Calculated properties

| Crystal | Symmetry | Theory | Remark | Result |
|---|---|---|---|---|
| La$_{2}$CuPtAu$_{2}$Ge$_{4}$ | #21 | PET-OMat-S (machine-learned potential) | - | unit cell volume 405.0 Å³; number of atoms in the cell 20 |
| Hf$_{2}$ZrSnSe$_{8}$ | #156 | rVV10 | - | unit cell volume (12 atoms) 314.7 Å³ |
| Al4N3P | P-6m2 | PBE+D3(BJ) | - | unit cell volume 137.8 Å³; number of atoms in the cell 8; volume per atom 17.22 Å³ |
| BaRuAsO$_{6}$ | #149 | MACE-MPA-0 (machine-learned potential) | not the ground state | unit cell volume (Z = 1) 135.0 Å³ |
| PbMnTiO4 | I4mm | rev-vdW-DF2 | - | unit cell volume 177.3 Å³; number of atoms in the cell 14 |
| Ni$_{2}$Cu$_{3}$ | #71 | HISS | doubtful: the cell isn't fully relaxed | unit cell volume (Z = 2) 120.6 Å³ |
| Mo2ZrSe5Te | P3m1 | rev-vdW-DF2 | - | unit cell volume 200.0 Å³; number of atoms in the cell 9 |
| MoCu | #123 | r2SCAN+SOC | - | unit cell volume 27.14 Å³; number of formula units Z 1 |
| BiSbSTe2 | Cm | MACE-MPA-0 (machine-learned potential) | - | unit cell volume (Z = 4) 678.4 Å³; volume per atom 33.92 Å³ |
| CeTh$_{3}$Fe$_{4}$Si$_{4}$ | #99 | r²SCAN | - | unit cell volume (Z = 1) 229.4 Å³ |
| Ho$_{4}$Ga$_{2}$AlSi$_{2}$ | #63 | r²SCAN | - | unit cell volume (36 atoms) 780.8 Å³ |
| NaGaP$_{2}$Se$_{3}$S$_{3}$ | #1 | PET-OMat-S+D3(BJ) (machine-learned potential) | - | unit cell volume (Z = 1) 224.0 Å³ |
| Zn$_{2}$SnGeAs$_{4}$ | #82 | LDA | - | unit cell volume (16 atoms) 378.2 Å³ |
| orthorhombic perovskite neodymium scandate | - | PBEsol | - | unit cell volume 252.1 Å³; number of formula units Z 4 |
| Sc$_{3}$Rh$_{4}$Zn | #166 | r²SCAN | - | unit cell volume (hexagonal axes) 374.9 Å³; number of formula units Z 3 |
| TlCu$_{2}$I$_{3}$ | #63 | r2SCAN+rVV10 | - | unit cell volume (Z = 4) 751.2 Å³; volume per atom 31.30 Å³ |
| Mg$_{5}$SeTe$_{4}$ | #160 | PBE+D3 | - | unit cell volume (hexagonal axes) 967.3 Å³; number of formula units Z 3; volume per atom 32.24 Å³ |
| Pb$_{2}$CuWO$_{6}$ | #87 | PET-OMat-S (machine-learned potential) | - | unit cell volume 266.0 Å³; number of formula units Z 2 |
| MgAuGa | #189 | r2SCAN+rVV10 | - | unit cell volume 157.0 Å³; number of formula units Z 3 |
| Nd3GdAl4O12 | Pm | r²SCAN | - | unit cell volume (20 atoms) 210.8 Å³ |
| δ-tungsten mononitride | #187 | PBEsol | - | unit cell volume (Z = 1) 20.11 Å³ |
| Li$_{2}$PdAg | #225 | PBE | - | unit cell volume 233.1 Å³; number of formula units Z 4 |
| RbNp(AsO$_{4}$)$_{2}$ | #148 | r2SCAN+U | - | unit cell volume (hexagonal axes) 629.3 Å³; number of formula units Z 3 |
| Ba$_{2}$GeP$_{4}$ | #122 | r²SCAN | - | unit cell volume (28 atoms) 754.0 Å³; volume per atom 26.93 Å³ |